Simulation summary

r²SCAN predicts that YPd4Ge2 (space group P42/mnm, #136) has an imaginary part of the interband dielectric function at 0.5 eV of 85, an imaginary part of the interband dielectric function at 0.75 eV of 60, an imaginary part of the interband dielectric function at 1 eV of 36, an imaginary part of the interband dielectric function at 1.25 eV of 31, an imaginary part of the interband dielectric function at 1.5 eV of 27 and an imaginary part of the interband dielectric function at 2 eV of 14. r²SCAN gives Sr2Pt3Si5 (space group Ibam, #72) an imaginary part of the interband dielectric function at 0.5 eV of 86, an imaginary part of the interband dielectric function at 0.75 eV of 49, an imaginary part of the interband dielectric function at 1 eV of 35, an imaginary part of the interband dielectric function at 1.25 eV of 25, an imaginary part of the interband dielectric function at 1.5 eV of 17 and an imaginary part of the interband dielectric function at 2 eV of 14. r²SCAN predicts that Y3Mg7Ir4 (space group C2/m, #12) has an imaginary part of the interband dielectric function at 0.5 eV of 74, an imaginary part of the interband dielectric function at 0.75 eV of 58, an imaginary part of the interband dielectric function at 1 eV of 40, an imaginary part of the interband dielectric function at 1.25 eV of 32, an imaginary part of the interband dielectric function at 1.5 eV of 27 and an imaginary part of the interband dielectric function at 2 eV of 21. r²SCAN gives Ba2Rh2Sn3 (space group C2/m, #12) an imaginary part of the interband dielectric function at 3 eV of 10 and an imaginary part of the interband dielectric function at 5 eV of 7.3. r²SCAN gives ZrCoSn (space group P-62m) an imaginary part of the interband dielectric function at 3 eV of 19 and an imaginary part of the interband dielectric function at 5 eV of 11. r²SCAN gives Ca2CoAl4Ge2 (space group I4/mmm, #139) an imaginary part of the interband dielectric function at 3 eV of 14 and an imaginary part of the interband dielectric function at 5 eV of 11. r²SCAN gives Sc4WRu5 (space group P4/mmm, #123) an imaginary part of the interband dielectric function at 3 eV of 18 and an imaginary part of the interband dielectric function at 5 eV of 14. r²SCAN gives Nb2Co2Zn (space group P4/mbm, #127) an imaginary part of the interband dielectric function at 0.5 eV of 72, an imaginary part of the interband dielectric function at 0.75 eV of 46, an imaginary part of the interband dielectric function at 1 eV of 36, an imaginary part of the interband dielectric function at 1.25 eV of 34, an imaginary part of the interband dielectric function at 1.5 eV of 29 and an imaginary part of the interband dielectric function at 2 eV of 31. r²SCAN gives Ti2Nb3Al3 (space group Pmmm, #47) an imaginary part of the interband dielectric function at 0.5 eV of 92, an imaginary part of the interband dielectric function at 0.75 eV of 64, an imaginary part of the interband dielectric function at 1 eV of 52, an imaginary part of the interband dielectric function at 1.25 eV of 41, an imaginary part of the interband dielectric function at 1.5 eV of 34 and an imaginary part of the interband dielectric function at 2 eV of 20. r²SCAN predicts that Y2Rh5ZnB2 (space group P4/mbm, #127) has an imaginary part of the interband dielectric function at 3 eV of 14 and an imaginary part of the interband dielectric function at 5 eV of 10. r²SCAN gives MgAu6In (space group Amm2, #38) an imaginary part of the interband dielectric function at 3 eV of 7.6 and an imaginary part of the interband dielectric function at 5 eV of 4.7. r²SCAN gives Sc3PdCu2Al3 (space group P-62m, #189) an imaginary part of the interband dielectric function at 3 eV of 9.5 and an imaginary part of the interband dielectric function at 5 eV of 9.9. r²SCAN gives WCrAl (space group P3m1, #156) an imaginary part of the interband dielectric function at 3 eV of 21 and an imaginary part of the interband dielectric function at 5 eV of 12. r²SCAN gives YPtZn (space group Pnma, #62) an imaginary part of the interband dielectric function at 0.5 eV of 62, an imaginary part of the interband dielectric function at 0.75 eV of 46, an imaginary part of the interband dielectric function at 1 eV of 42, an imaginary part of the interband dielectric function at 1.25 eV of 35, an imaginary part of the interband dielectric function at 1.5 eV of 23 and an imaginary part of the interband dielectric function at 2 eV of 13. r²SCAN predicts that CaZnSn (space group Pnma) has an imaginary part of the interband dielectric function at 3 eV of 19 and an imaginary part of the interband dielectric function at 5 eV of 5.1. r²SCAN predicts that NdAuSn (space group P63mc, #186) has an imaginary part of the interband dielectric function at 0.5 eV of 2.6, an imaginary part of the interband dielectric function at 0.75 eV of 17, an imaginary part of the interband dielectric function at 1 eV of 16, an imaginary part of the interband dielectric function at 1.25 eV of 15, an imaginary part of the interband dielectric function at 1.5 eV of 20 and an imaginary part of the interband dielectric function at 2 eV of 38. r²SCAN gives PdAu3 (space group I4/mmm, #139) an imaginary part of the interband dielectric function at 3 eV of 9.7 and an imaginary part of the interband dielectric function at 5 eV of 4.8. r²SCAN predicts that V4Mo2Ru3 (space group P-3m1, #164) has an imaginary part of the interband dielectric function at 0.5 eV of 87, an imaginary part of the interband dielectric function at 0.75 eV of 84, an imaginary part of the interband dielectric function at 1 eV of 75, an imaginary part of the interband dielectric function at 1.25 eV of 56, an imaginary part of the interband dielectric function at 1.5 eV of 44 and an imaginary part of the interband dielectric function at 2 eV of 36. r²SCAN predicts that Th2CuAuAl6 (space group P4mm) has an imaginary part of the interband dielectric function at 0.5 eV of 83, an imaginary part of the interband dielectric function at 0.75 eV of 47, an imaginary part of the interband dielectric function at 1 eV of 43, an imaginary part of the interband dielectric function at 1.25 eV of 39, an imaginary part of the interband dielectric function at 1.5 eV of 31 and an imaginary part of the interband dielectric function at 2 eV of 23. r²SCAN gives Sr2Nb2O5N (space group P4/mmm, #123) an imaginary part of the interband dielectric function at 0.5 eV of 1.0, an imaginary part of the interband dielectric function at 0.75 eV of 0.22, an imaginary part of the interband dielectric function at 1 eV of 0.06, an imaginary part of the interband dielectric function at 1.25 eV of 0.02, an imaginary part of the interband dielectric function at 1.5 eV of 0.01 and an imaginary part of the interband dielectric function at 2 eV of 0.19. r2SCAN+rVV10 gives Ca2LaZn2Ge2 (space group R-3m) an imaginary part of the interband dielectric function at 3 eV of 9.1 and an imaginary part of the interband dielectric function at 5 eV of 7.4. r²SCAN gives BaPd2GaSn (space group P4/nmm, #129) an imaginary part of the interband dielectric function at 3 eV of 5.8 and an imaginary part of the interband dielectric function at 5 eV of 5.6. r²SCAN gives U3Fe2Si7 (space group Cmmm) an imaginary part of the interband dielectric function at 3 eV of 15 and an imaginary part of the interband dielectric function at 5 eV of 12. r²SCAN gives Ba3Pd2Ag7 (space group R-3m) an imaginary part of the interband dielectric function at 3 eV of 8.0 and an imaginary part of the interband dielectric function at 5 eV of 4.4. r2SCAN+rVV10 predicts that HgGeSe (space group P21/m) has an imaginary part of the interband dielectric function at 3 eV of 21 and an imaginary part of the interband dielectric function at 5 eV of 5.6. r²SCAN predicts that Sc3ZnN (space group R-3c, #167) has an imaginary part of the interband dielectric function at 0.5 eV of 25, an imaginary part of the interband dielectric function at 0.75 eV of 20, an imaginary part of the interband dielectric function at 1 eV of 22, an imaginary part of the interband dielectric function at 1.25 eV of 20, an imaginary part of the interband dielectric function at 1.5 eV of 21 and an imaginary part of the interband dielectric function at 2 eV of 16. r²SCAN predicts that Fe2AlGe (space group Fm-3m, #225) has an imaginary part of the interband dielectric function at 3 eV of 8.1 and an imaginary part of the interband dielectric function at 5 eV of 8.3. r²SCAN gives YbGa2H2 (space group P-3m1, #164) an imaginary part of the interband dielectric function at 3 eV of 15 and an imaginary part of the interband dielectric function at 5 eV of 9.2. r²SCAN gives LaScSi (space group I4/mmm) an imaginary part of the interband dielectric function at 3 eV of 11 and an imaginary part of the interband dielectric function at 5 eV of 8.8. r²SCAN gives Mg2Rh5InB2 (space group P4/mbm, #127) an imaginary part of the interband dielectric function at 3 eV of 11 and an imaginary part of the interband dielectric function at 5 eV of 7.0. r²SCAN gives Sr2CaCu9 (space group R-3m, #166) an imaginary part of the interband dielectric function at 0.5 eV of 102, an imaginary part of the interband dielectric function at 0.75 eV of 68, an imaginary part of the interband dielectric function at 1 eV of 38, an imaginary part of the interband dielectric function at 1.25 eV of 21, an imaginary part of the interband dielectric function at 1.5 eV of 19 and an imaginary part of the interband dielectric function at 2 eV of 9.0. r²SCAN predicts that Pt6InSb (space group P4/mmm, #123) has an imaginary part of the interband dielectric function at 3 eV of 20 and an imaginary part of the interband dielectric function at 5 eV of 7.4.